We ran BEEF-vdW on Ba6Pt2Au intermetallic in #162 and found that its density of states within about 0.4 eV of the Fermi level is 0.726 states/eV per atom.
When Ge2SeS in #26 is calculated with r2SCAN+rVV10 (remark: without LO-TO splitting), the top optical phonon is 312 cm⁻¹.